Simulation summary

We ran r2SCAN on CO₂ in P4₂/mnm, No. 136 (relaxed from P41212) (remark: doubtful: it includes the strain energy of another functional's geometry) and found that its energy relative to the P42/mnm structure is 0.06 meV/atom.